Computed values

a-Ti0.9Al0.1O1.95/4H-SiC gate stack by dielectric-dependent PBE0 (remark: a learned potential made the glass) -> calculated band gap of the dielectric 4.75 eV
a-AlHoO3/gallium nitride gate stack by dielectric-dependent PBE0 (remark: a learned potential made the glass; 4f levels left out) -> calculated band gap of the dielectric 6.37 eV